First-principles data

BiAuCa (P63mc) (+1.5% biaxial strain in the (0001) plane) was studied in r²SCAN, where its density of states within about 0.2 eV of the Fermi level equals 0.093 states/eV per atom, its energy relative to the unstrained cell equals 4.850 meV/atom and its mean in-plane stress, positive in tension equals 1.938 GPa.

Cs2CrBr6 (Fm-3m) (+2% uniaxial strain along [110]) was studied in PBEsol, where its density of states within about 0.2 eV of the Fermi level equals 1.172 states/eV per atom, its spin polarisation near the Fermi level equals 67.76 %, its largest spin moment on one atom equals 2.196 μB, its energy relative to the unstrained cell equals 0.421 meV/atom and its uniaxial stress, positive in tension equals 0.213 GPa.

In2SnC (P63/mmc) was studied in LDA, where its density of states within about 0.2 eV of the Fermi level equals 0.252 states/eV per atom.

Within optB88-vdW, CoRh3Ca2 (R-3m) is found to have a density of states within about 0.2 eV of the Fermi level of 1.081 states/eV per atom, a spin polarisation near the Fermi level of -36.08 % and a largest spin moment on one atom of 1.302 μB.

Within SOGGA, Fe2YGeP(100) (I4mm) (5.8 Å film) (remark: doubtful) is found to have a density of states within about 0.2 eV of the Fermi level of 0.983 states/eV per atom, a spin polarisation near the Fermi level of 5.81 % and a largest spin moment on one atom of 1.674 μB.

Within r2SCAN+rVV10, rock-salt TiC (Fm-3m) (+0.75% uniaxial strain along [001]) is found to have a density of states within about 0.2 eV of the Fermi level of 0.128 states/eV per atom, a Drude plasma energy (mean over directions) of 3.825 eV, a Drude plasma energy (in the basal plane) of 3.820 eV, a Drude plasma energy (along c) of 3.835 eV, a resistivity times mean free path, ρλ (mean over directions) of 23.26 10⁻¹⁶ Ω m² and a resistivity times mean free path, ρλ (in the basal plane) of 23.28 10⁻¹⁶ Ω m².

CuO (R3m) (+0.8% biaxial strain in the (0001) plane) was studied in WC, where its density of states within about 0.2 eV of the Fermi level equals 1.192 states/eV per atom.

Within PBEsol, CsCl-type GaRu (+1.5% biaxial strain in the (001) plane) is found to have a density of states within about 0.2 eV of the Fermi level of 0.882 states/eV per atom, a mean Fermi velocity of 4.886 10⁵ m/s, an energy relative to the unstrained cell of 5.497 meV/atom and a mean in-plane stress, positive in tension of 4.580 GPa.

V7Si (I4/mmm) was studied in mTASK, where its density of states within about 0.2 eV of the Fermi level equals 1.190 states/eV per atom.

In2AuBaGe (I4mm) (on the lattice of BaAuAl2Ge) was studied in r2SCAN+D3(BJ), where its density of states within about 0.2 eV of the Fermi level equals 0.251 states/eV per atom.

Within SCAN, IrRh3 (Pm-3m) (+3% uniaxial strain along [001], other dimensions held) is found to have a density of states within about 0.2 eV of the Fermi level of 1.244 states/eV per atom and a mean Fermi velocity of 5.072 10⁵ m/s.

Within LDA, MgAuCa2 (P4/mmm) (on the lattice of Ca2AuAg) is found to have a density of states within about 0.2 eV of the Fermi level of 0.729 states/eV per atom and a mean Fermi velocity of 4.913 10⁵ m/s.

Mo3Re2V2 (C2/m) was studied in PBEsol, where its density of states within about 0.2 eV of the Fermi level equals 0.632 states/eV per atom.

Within PBEsol, Mn3AsCl2Br (Pm) (-1.5% biaxial strain in the (010) plane, other dimensions held) is found to have a density of states within about 0.2 eV of the Fermi level of 0.653 states/eV per atom, a spin polarisation near the Fermi level of -87.84 % and a largest spin moment on one atom of 4.296 μB.

Within HSE06, Sn2Cu2Sr (C2/m) (+2% uniaxial strain along [001]) is found to have a density of states within about 0.2 eV of the Fermi level of 0.301 states/eV per atom, an energy relative to the unstrained cell of 3.767 meV/atom and a uniaxial stress, positive in tension of 2.623 GPa.

Within r2SCAN+SOC, Y3AgZn2 (P-3m1) is found to have a density of states within about 0.2 eV of the Fermi level of 0.762 states/eV per atom.

Within r2SCAN+SOC, NiGe (P213) is found to have a density of states within about 0.2 eV of the Fermi level of 0.391 states/eV per atom.

Within PBEsol+SOC, GeRu2O6 (P-31m) is found to have a density of states within about 0.2 eV of the Fermi level of 0.563 states/eV per atom, a largest spin moment on one atom of 0.694 μB and a largest orbital moment on one atom, in size of 0.044 μB.

Within PBEsol+SOC, PtCo2Hf2 (P4/mbm) is found to have a density of states within about 0.2 eV of the Fermi level of 0.982 states/eV per atom, a largest spin moment on one atom of 0.404 μB and a largest orbital moment on one atom, in size of 0.020 μB.

BiSc3Te2(110) (I4/mmm) (11.7 Å film) was studied in LDA, where its density of states within about 0.2 eV of the Fermi level equals 0.710 states/eV per atom.

Within mBEEF, TaMnRh6 (P4/mmm) is found to have a density of states within about 0.2 eV of the Fermi level of 0.807 states/eV per atom, a spin polarisation near the Fermi level of 23.26 % and a largest spin moment on one atom of 3.818 μB.

Within r²SCAN, ZnSn2N (P63/mmc) (remark: doubtful) is found to have a density of states within about 0.2 eV of the Fermi level of 0.370 states/eV per atom.

Cr3Mo2C2 (C2/m) was studied in HSE06 (remark: doubtful: the average over energy may be far from the value at the Fermi level itself, and can even change the other way), where its density of states within about 0.2 eV of the Fermi level equals 0.448 states/eV per atom.

NiSrGe3(100) (I4mm) (6.5 Å film) was studied in r²SCAN (remark: doubtful), where its density of states within about 0.2 eV of the Fermi level equals 0.458 states/eV per atom.